DFT results

According to a hydrogen-like model (on r2SCAN's band mass), fluorine on the oxygen site in orthorhombic lanthanum gallate (space group Pnma, orthorhombic) (remark: a hydrogen-like estimate) has a dopant donor level below the conduction-band bottom, by HSE06 of 0.01 eV and a defect's deepest level by HSE06, from the nearer band edge of 0.01 eV.